DFT results

Within r2SCAN+rVV10, SbTe (space group P-3m1) is found to have an α<sub>V</sub>/3 at room temperature (r2SCAN, full QHA) of 18.5 ×10⁻⁶ K⁻¹ and a proportion of the positive part of the thermal expansion coefficient α at room temperature cancelled by phonons with Grüneisen parameter γ < 0, from r2SCAN with van der Waals corrections of 0.00 %. LuNbC2 (space group R-3m) was studied in r2SCAN, where its α<sub>V</sub>/3 at room temperature (r2SCAN, full QHA) equals 8.3 ×10⁻⁶ K⁻¹ and its degree of cancellation of the positive thermal expansivity contribution by negative-γ phonon modes at room temperature (r2SCAN meta-GGA) equals 0.00 %. Within r2SCAN, CrTiN<sub>2</sub> (space group R-3m, #166) is found to have an α<sub>V</sub>/3 at room temperature (r2SCAN, full QHA) of 6.6 ×10⁻⁶ K⁻¹ and a degree of cancellation of the positive thermal expansivity contribution by negative-γ phonon modes at room temperature (r2SCAN meta-GGA) of 0.00 %. Sr<sub>2</sub>MnAs<sub>2</sub> (space group Ibam, #72) was studied in r2SCAN+rVV10, where its α<sub>V</sub>/3 at room temperature (r2SCAN, full QHA) equals 13.9 ×10⁻⁶ K⁻¹ and its degree of cancellation of the positive thermal expansivity contribution by negative-γ phonon modes at room temperature (r2SCAN meta-GGA) equals 0.00 %.